{"formula": "Li2YReN4", "sg": "C2, No. 5", "xc": "r²SCAN", "energy above hull [meV/atom]": 80, "cohesive energy [eV/atom]": 5.16, "density [g/cm³]": 5.07, "formation energy with spin-orbit coupling [eV/atom]": -0.900}
{"formula": "Rb4Y3InO8", "sg": "R-3m, No. 166", "xc": "r²SCAN", "energy above hull [meV/atom]": 23, "cohesive energy [eV/atom]": 5.16, "density [g/cm³]": 5.29}
{"formula": "Zr2Pt2GaBi", "sg": "I-42d, No. 122", "xc": "r²SCAN", "energy above hull [meV/atom]": 0.0, "cohesive energy [eV/atom]": 5.64, "density [g/cm³]": 11.04, "formation energy with spin-orbit coupling [eV/atom]": -0.966}
{"formula": "Cs2Cu3NiF10", "sg": "P-1, No. 2", "xc": "r2SCAN+U", "energy above hull [meV/atom]": 0.0, "density [g/cm³]": 4.78}